Computed values

Q: What does r2SCAN meta-GGA give for VPtGe in P21/m (+1.5% biaxial strain in the (100) plane)?
A: The computed band gap is 0.0 eV.

Q: What does r2SCAN+SOC give for InPt₂SbZr₂ in I4̄2d, No. 122 (remark: The undoped crystal's own electrons and holes change the coefficient by 10 μV/K or more up to 10¹⁹ per cm³ at 900 K, and the second set's often at heavier doping and lower temperature too. Those values hang on the gap, and on giving electrons and holes the same relaxation time. HSE06 gives these bands a gap of 1.16 eV)?
A: The undoped conductivity over relaxation time (600 K) is 0.00083 ×10¹⁸ per Ω m s and the undoped conductivity over relaxation time (900 K) is 0.033 ×10¹⁸ per Ω m s.

Q: What does r2SCAN meta-GGA give for ordered PbS₀.₅Te₀.₅ in P4/mmm, No. 123?
A: The volume is 31 Å³ per atom.

Q: What does r2SCAN meta-GGA give for Au₂RhY₃Zn₃ in P6̄2m, No. 189?
A: The absorption of a small sphere in water (400 to 700 nm) is 22 μm²/μm³ and the absorption of a small sphere in water (700 to 1350 nm) is 5.6 μm²/μm³.

Task: estimate the r2SCAN meta-GGA result for Pd₂Zr₃ in P4/mbm, No. 127 (remark: elastically unstable).
Answer: density 8.16 g/cm³

Q: What does PBEsol+DMFT give for CoPd₂Pt₂ in I4mm, No. 107?
A: The largest lasting moment of a d shell in the paramagnet is 1.657 μB, the largest instantaneous moment of a d shell is 1.947 μB and the mass enhancement of the quasiparticles is 2.815.

Task: estimate the r2SCAN meta-GGA result for InSr₂ in Pnma, No. 62.
Answer: absorption of a small sphere in water (400 to 700 nm) 32 μm²/μm³ and absorption of a small sphere in water (700 to 1350 nm) 6.9 μm²/μm³

Q: What does HSE06+SOC give for NbNiTe5 in Cmcm?
A: The undoped Seebeck coefficient with scattering by density of states (300 K) is 1 μV/K, the undoped Seebeck coefficient with scattering by density of states (600 K) is 7 μV/K and the undoped Seebeck coefficient with scattering by density of states (900 K) is 6 μV/K.

Q: What does r2SCAN+rVV10 give for a monoclinic SrBi₂O₄(100)/B1 MgO(100) junction?
A: The work of separation is 0.34 J/m², the shortest distance across is 2.75 Å and the interface dipole is -0.27 eV.

Q: What does r2SCAN+rVV10 give for the (010) surface of Ba7B4S13 in C2/c (ending in S over 2 S, from the bulk band edges)?
A: The surface ionization energy is 5.0 eV.

Task: estimate the r2SCAN+rVV10 result for an ordered Cd₀.₇₅Zn₀.₂₅Se(110) slab in P4̄3m, No. 215 (Se-terminated, with 2 Cd beneath and, on the other side, CdZnSe₂-terminated, with Se beneath).
Answer: mean surface energy 0.48 J/m² and mean tensile surface stress averaged over directions 0.3 N/m

Q: What does r2SCAN meta-GGA give for Al₅Ga₄Zn₂ in P1̄, No. 2?
A: The elastic constant (C24) is 9.4 GPa, the elastic constant (C25) is -1.4 GPa, the elastic constant (C26) is -1.0 GPa, the elastic constant (C34) is -5.6 GPa, the elastic constant (C35) is 0.6 GPa and the elastic constant (C36) is 0.7 GPa.

Q: What does r2SCAN meta-GGA give for As₄Ni₂Pd₂TiZr₂ in Pm, No. 6?
A: The mean Bader charge (Zr) is 1.64 e, the mean Bader charge (Ti) is 1.49 e, the mean Bader charge (Ni) is -0.20 e, the mean Bader charge (Pd) is -0.45 e and the mean Bader charge (As) is -0.87 e.

Q: What does r2SCAN meta-GGA give for LaIrPtGe2 in P4/nmm?
A: The resistivity times mean free path along worst axis is 84.1 ×10⁻¹⁶ Ω m².

Q: What does HSEsol give for BePbSb₂ in I4̄2d, No. 122 (+2% biaxial strain parallel to (100), zero out-of-plane strain)?
A: The computed band gap is 0.0 eV.

Q: What does r2SCAN meta-GGA give for BaRhSn₂ in Cmcm, No. 63?
A: The wavelength (dip in reflectance) is 610 nm and the reflectance (dip in reflectance) is 36 %.